crystal; space group; method; result
SrAuO2; #12; r2SCAN; "electron–LO-phonon coupling constant α_e 1.86; electron polaron binding energy E_p 63 meV; electron polaron mass 0.88 mₑ; mean longitudinal optical phonon energy 33 meV"
BaGeTeO6; P312; r2SCAN; "electron–LO-phonon coupling constant α_e 2.50; electron polaron binding energy E_p 134 meV; electron polaron mass 0.82 mₑ; Fröhlich coupling constant α for holes 8.20; mean longitudinal optical phonon energy 52 meV"
Ca2LaTaO6; #7; r2SCAN; "electron–LO-phonon coupling constant α_e 3.93; electron polaron binding energy E_p 269 meV; electron polaron mass 4.1 mₑ; Fröhlich coupling constant α for holes 6.42; mean longitudinal optical phonon energy 65 meV"
Ba6BiP3; P21/m; r2SCAN+rVV10 and r2SCAN; "electron–LO-phonon coupling constant α_e 1.29; electron polaron binding energy E_p 29 meV; electron polaron mass 0.66 mₑ; Fröhlich coupling constant α for holes 1.42; hole polaron binding energy 32 meV; polaron-renormalized hole effective mass 0.65 mₑ"